{"formula": "Ba2La2Cu2Ti2O11", "sg": "P4/mmm", "xc": "r²SCAN+U", "shear elastic modulus [GPa]": 83, "modulus of elasticity [GPa]": 209}